First-principles data

formula & space group & system & functional & remark & result \\
\hline
Mg3BN3 & P4/mmm & under biaxial strain of +1.6% in the (001) plane & MACE-MPA-0 (machine-learned potential) & - & energy relative to the unstrained cell 3.374 meV/atom; mean in-plane stress, positive in tension 3.048 GPa \\
AgCrO4 & P21/c & - & r²SCAN & - & mean Bader charge (Ag) 0.90 e; mean Bader charge (Cr) 2.15 e; mean Bader charge (O) -0.76 e \\
RbCuZrTe3 & P21/m & (001) surface & r2SCAN+rVV10 & - & surface energy 0.35 J/m² \\
MgFeRh14 & P4/mmm & - & r²SCAN & - & log moment slope with log volume 0.74; hydrostatic bulk modulus 246 GPa \\
PdBaSi3 & I4mm & - & HSE06 & - & volume 19.7 Å³ per atom \\
RhSn4 & P3121 & (10-11) surface, ending in Sn over 2 Sn & r²SCAN & - & work function 4.24 eV \\
Sc4Ni2RhGa & R-3m & - & r²SCAN & - & electrons per atom (filled shells, Sc 3d) 1.9; band centre from the Fermi level (filled shells, Sc 3d) -2.19 eV; electrons per atom (filled shells, Ni 3d) 8.9; band centre from the Fermi level (filled shells, Ni 3d) -1.98 eV; electrons per atom (filled shells, Rh 4d) 8.4; band centre from the Fermi level (filled shells, Rh 4d) -2.93 eV \\
MgO & Fm-3m & F atom occupying an O lattice site, optimal growth conditions for forming the defect & r2SCAN with HSE06 band edges & further charges may be stable & formation energy with Fermi level at valence band top (charge +1) -3.77 eV \\
Pd2Nb & Immm & T = 600 K & r²SCAN & - & frequency below which heat is carried (50%) 105 cm-1; frequency below which heat is carried (90%) 167 cm-1 \\
In2Y4O & P21/m & neutral missing Y atom, yttrium-rich environment, lattice site 4f at (x, y, z) = (0.46, 0.5, 0.72) & r²SCAN & - & unrelaxed formation energy 3.09 eV; change of net moment -0.5 μB \\
Al3In3P4As2 & P3m1 & under biaxial strain of +3% in the (0001) plane & r²SCAN & - & volume 24.9 Å³ per atom \\
ULaKS4 & Imma & - & r2SCAN+rVV10 shifted to the HSE06 gap & - & refractive index at long wavelengths 2.07; electronic permittivity 4.28; refractive index at 589 nm 2.16; birefringence at long wavelengths 0.095; birefringence at 589 nm 0.156; onset of direct absorption at 1 per μm 2.77 eV \\